{"compound": "Cs₂LiScCl₆", "space_group": "#164", "method": "r²SCAN+rVV10", "conventional cell volume [Å³]": 273.7, "number of formula units Z": 1}
{"compound": "RbHgI₃", "space_group": "#14", "method": "r²SCAN+rVV10", "conventional cell volume (20 atoms) [Å³]": 851.2}
{"compound": "ScBeB", "space_group": "P63/mmc", "method": "DFT-PBEsol", "conventional cell volume [Å³]": 67.92, "number of atoms in the cell": 6}
{"compound": "rocksalt AlAs", "space_group": "#225", "method": "DFT-PBEsol", "conventional cell volume [Å³]": 145.1, "number of formula units Z": 4, "volume per atom [Å³]": 18.14}
{"compound": "Ba₂MnO₄", "space_group": "#139", "method": "DFT (r2SCAN)", "conventional cell volume [Å³]": 204.1, "number of formula units Z": 2}
{"compound": "Mg₇Cu", "space_group": "#187", "method": "DFT (r2SCAN)", "conventional cell volume (8 atoms) [Å³]": 163.6, "volume per atom [Å³]": 20.45}
{"compound": "Pd2TiO6", "space_group": "Pnnm", "method": "DFT (r2SCAN)", "conventional cell volume (18 atoms) [Å³]": 189.7}
{"compound": "LiMnIrO6", "space_group": "P312", "method": "DFT-PBEsol", "remark": "doubtful", "conventional cell volume (9 atoms) [Å³]": 94.80}
{"compound": "HfIrCoAl", "space_group": "#216", "method": "PET-OMat-S (machine-learned potential)", "conventional cell volume [Å³]": 239.6, "number of formula units Z": 4}
{"compound": "InNiF₃", "space_group": "#221", "method": "DFT-PBEsol", "conventional cell volume (5 atoms) [Å³]": 65.90}
{"compound": "BaCu₂Se₂", "space_group": "#164", "method": "hybrid DFT (HSE06)", "conventional cell volume [Å³]": 115.7, "number of formula units Z": 1, "volume per atom [Å³]": 23.14}
{"compound": "beta-WSi₂", "method": "DFT-PBE", "conventional cell volume [Å³]": 122.4, "number of atoms in the cell": 9, "volume per atom [Å³]": 13.60}
{"compound": "NiPd₂CuSn₄", "space_group": "#12", "method": "PET-MAD-S 1.6 (machine-learned potential)", "conventional cell volume (16 atoms) [Å³]": 302.9}
{"compound": "LuBi(BO3)2", "space_group": "R-3", "method": "DFT (r2SCAN)", "conventional cell volume (hexagonal axes, 30 atoms) [Å³]": 363.3, "volume per atom [Å³]": 12.11}
{"compound": "Na₂LiF₃", "space_group": "#164", "method": "WC", "conventional cell volume [Å³]": 66.57, "number of atoms in the cell": 6, "volume per atom [Å³]": 11.10}
{"compound": "Cu₃SF", "space_group": "#159", "method": "r²SCAN+rVV10", "conventional cell volume [Å³]": 139.0, "number of atoms in the cell": 10}
{"compound": "Ba₂AsCl", "space_group": "#166", "method": "HSEsol", "conventional cell volume (hexagonal axes) [Å³]": 425.9, "number of formula units Z": 3}
{"compound": "LaPd₂Rh₂Hg", "space_group": "#44", "method": "BEEF-vdW", "conventional cell volume (12 atoms) [Å³]": 229.7, "volume per atom [Å³]": 19.14}
{"compound": "In₂Ti₃S₈", "space_group": "#12", "method": "DFT (r2SCAN)", "conventional cell volume [Å³]": 555.4, "number of atoms in the cell": 26}
{"compound": "SiGe", "space_group": "P63mc", "method": "PET-MAD-S 1.6 (machine-learned potential)", "conventional cell volume [Å³]": 171.3, "number of formula units Z": 4}
{"compound": "La₂PSe", "space_group": "#123", "method": "optPBE-vdW", "conventional cell volume (4 atoms) [Å³]": 113.1}
{"compound": "Ag₂Sn", "space_group": "#139", "method": "DFT-PBEsol", "conventional cell volume (Z = 2) [Å³]": 115.1, "volume per atom [Å³]": 19.19}
{"compound": "Y₆Co₃Pd₂AuC₃", "space_group": "#12", "method": "PET-OMat-S (machine-learned potential)", "conventional cell volume [Å³]": 538.4, "number of formula units Z": 2}
{"compound": "Sc₂GaC", "space_group": "#194", "method": "DFT (r2SCAN)", "conventional cell volume [Å³]": 137.8, "number of atoms in the cell": 8, "volume per atom [Å³]": 17.22}
{"compound": "LaScGe", "space_group": "#129", "method": "DFT (r2SCAN)", "conventional cell volume (Z = 2) [Å³]": 155.8, "volume per atom [Å³]": 25.97}
{"compound": "cubic antiperovskite Sr3GeO", "space_group": "Pm-3m", "method": "DFT (r2SCAN)", "conventional cell volume [Å³]": 128.4, "number of atoms in the cell": 5}
{"compound": "Co2Ni2GeSi3", "space_group": "Amm2", "method": "MACE-MPA-0 (machine-learned potential)", "remark": "doubtful: it relaxed to a cell whose proportions differ from the given one's by over 8%", "conventional cell volume [Å³]": 188.9, "number of atoms in the cell": 16, "volume per atom [Å³]": 11.80}
{"compound": "Sr2BeAs2", "space_group": "Cmc21", "method": "HSEsol", "conventional cell volume [Å³]": 517.2, "number of formula units Z": 4}
{"compound": "V₂Se₅", "space_group": "#139", "method": "PET-OMAD-S (machine-learned potential)", "conventional cell volume [Å³]": 464.3, "number of atoms in the cell": 14}
{"compound": "LaRhIn", "space_group": "#189", "method": "PET-MAD-S 1.6 (machine-learned potential)", "conventional cell volume [Å³]": 208.0, "number of formula units Z": 3, "volume per atom [Å³]": 23.11}
{"compound": "Mn", "space_group": "Fm-3m", "method": "AM05", "conventional cell volume [Å³]": 41.18, "number of atoms in the cell": 4, "volume per atom [Å³]": 10.29}
{"compound": "Tl₂AgAlF₆", "space_group": "#225", "method": "DFT (r2SCAN)", "conventional cell volume (40 atoms) [Å³]": 611.2}